Li2Cu3(SeO3)2(SeO4)2 (space group C2/c) / r2SCAN / largest phonon frequency in the Brillouin zone 907 cm-1 / frequency of the uppermost LO branch as q → 0 907 cm-1 / DOS-weighted average phonon frequency ω_av 379 cm-1 / Debye characteristic temperature from the first moment of the phonon spectrum 727 K / largest phonon band gap 61 cm-1 / ZPVE 70.5 meV per atom
CdZn2S2Se (space group C222) / PBEsol / softest optical mode frequency at q = 0 (negative if unstable) 27.62 cm-1
Rb2BeGeCl6 (space group R3m) / r2SCAN+rVV10 / energy above the convex hull 55 meV per atom / cohesive energy per atom 3.48 eV atom⁻¹ / crystal density 2.71 g/cc
NiSb3O6 (space group P-1) / r2SCAN+U+rVV10 / average volume per atom 14.4 Å³/atom
BaYCuTe2Se (space group Cmcm), N_Te, at the chemical potential limit most favorable to the defect / r2SCAN+rVV10 with HSE06 band edges (remark: further charges may be stable) / E_form at the VBM (q = 0) 3.25 eV / E_form at the VBM (q = -1) 3.45 eV
Ti3Co4As4 (space group Pm) / r2SCAN / mean atoms-in-molecules (AIM) basin volume for Ti 10.1 Å³ / mean atoms-in-molecules (AIM) basin volume for Co 12.5 Å³ / mean atoms-in-molecules (AIM) basin volume for As 19.3 Å³
La3SiBr3 (space group I4132) / r2SCAN+rVV10 / La–Si nearest-neighbor distance 2.94 Å / La–Br nearest-neighbor distance 3.14 Å
Si–Mg–O glass (31.5 at.% Si, 2.7 at.% Mg and 65.8 at.% O) / r2SCAN with HSE06's shift (remark: a learned potential made the glass) / computed optical gap E_opt from Tauc extrapolation 7.344 eV / refractive index n at λ = 633 nm 1.484
Rb2LiPO4 (space group Cmc21) / r2SCAN / Pugh ratio (K/G) 2.58 / P-wave velocity V_P 4.06 km/s / speed of sound (transverse waves) 2.05 km/s / Debye velocity 2.30 km/s / Debye temperature T_D 275 K / κ_ph,min 0.73 W/mK
MgAl2VO6 (space group P1), calculated at 600 K / r2SCAN+U / lattice thermal conductivity along the a axis 6.6 W/mK / κ_L along b 5.9 W/mK / phonon thermal conductivity parallel to c 6.1 W/mK
CrB-type CaSi (space group Cmcm), -3% uniaxial strain along [100] / HSE06 / computed electronic band gap 0.00 eV
Pd4PtSb2 (space group P4/mmm) / r2SCAN / heat of formation -0.36 eV atom⁻¹
Ba7Cr(BO3)6 (space group P-1), calculated at 300 K / r2SCAN+U / median mean free path Λ of thermal energy carriers 19 nm / median speed of heat-carrying phonons 2.0 km/s / median relaxation time of heat-carrying phonons 7.5 ps
tetragonal MoO2 (101) on a B3 AlSb (110) substrate / r2SCAN+rVV10 (remark: this method failed a lab check: work of separation) / work of separation 1.15 J/m2
SrLaNi2Sb2 (space group P-3m1) / SevenNet-l3i5 (machine-learned potential) / average volume per atom 24.4 Å³/atom
PbCrOsO6 (space group P312) / r2SCAN / Os–O nearest-neighbor distance 1.90 Å / Cr–O nearest-neighbor distance 1.93 Å / Pb–O nearest-neighbor distance 2.51 Å
BiRhTeO6 (space group P-31c), conduction-band electrons / HSE06+SOC / Seebeck coefficient at 600 K and a carrier concentration of 1e+18 cm⁻³ -669 μV K⁻¹ / Seebeck coefficient at 600 K and a carrier concentration of 1e+19 cm⁻³ -471 μV K⁻¹ / Seebeck coefficient at 600 K and a carrier concentration of 1e+20 cm⁻³ -277 μV K⁻¹ / Seebeck coefficient at 600 K and a carrier concentration of 1e+21 cm⁻³ -103 μV K⁻¹
Li3YS3 (space group R-3) / r2SCAN / average electron effective mass 1.30 m_0
BeMg3Se2Te2 (space group Pmm2) / r2SCAN / softest optical mode frequency at q = 0 (negative if unstable) 43.54 cm-1
YCuIn (space group P63/mmc) / r2SCAN / electric field gradient V_zz at In 20.2 ×10²¹ V/m² / asymmetry parameter of the electric field gradient at In 0.00 / In quadrupolar coupling constant C_Q (absolute value) 378 MHz / position of the highest-frequency peak in the indium NQR spectrum 63.0 MHz
half-Heusler ScNiSb / r2SCAN / maximum TSM electromechanical coupling k² 0.0 % / maximum e_31,f 0.04 C m⁻² / energy-harvesting figure of merit FOM_max 0 GPa
BiIn2AlS6 (space group C2/c) / r2SCAN+rVV10 / mean atoms-in-molecules (AIM) basin volume for Bi 23.2 Å³ / mean atoms-in-molecules (AIM) basin volume for In 17.5 Å³ / mean atoms-in-molecules (AIM) basin volume for Al 5.7 Å³ / mean atoms-in-molecules (AIM) basin volume for S 30.9 Å³
CaMg14Co (space group P-6m2) / r2SCAN / average volume per atom 22.7 Å³/atom
CuxAg1−xGaTe2 (x = 0.1) (space group I-42d), random solid solution / r2SCAN+rVV10 / heat of formation -0.30 eV atom⁻¹
SrInAl (space group C2/m) / r2SCAN / R(450 nm) 60 % / R(550 nm) 62 % / R(633 nm) 57 % / R(650 nm) 57 %
NiZn2Si (space group I-4m2), at the lattice parameters of NiCu2Si / PBEsol / softest optical mode frequency at q = 0 (negative if unstable) 185.0 cm-1
Ti4Nb4Ir (space group I4/mmm) / PBEsol+DMFT / largest screened d-shell local moment in the paramagnetic phase 0.172 Bohr magnetons / largest equal-time local magnetic moment of any d shell 1.752 Bohr magnetons / quasiparticle mass renormalisation 1.152
HfPd6Al (space group Cmmm), Cmmm configuration / PET-MAD-S 1.6 (machine-learned potential) / average volume per atom 15.2 Å³/atom
SrBi2O4 (space group C2/m), O vacancy, site 4i at 0.33 0 0.58 / HSE06 (remark: further charges may be stable) / E(2+/1+) - E_VBM 2.24 eV / E_CBM - E(2+/1+) 1.54 eV / E(1+/0) - E_VBM 2.26 eV / E_CBM - E(1+/0) 1.52 eV
YInCl4 (space group C2/c) / r2SCAN+rVV10 / average electron effective mass 2.00 m_0
CoRh2Te6 (space group C2/m) / r2SCAN+rVV10 / elastic constant C46 10.1 GPa
Cs3ScPo3 (space group C2/m) / r2SCAN+rVV10 / average volume per atom 51.4 Å³/atom